Computed values

## trigonal Pb1 Sn4 [No. 164]
DFT (PBEsol) results
cell volume V (5 atoms): 135.8 Å³
volume per atom: 27.17 Å³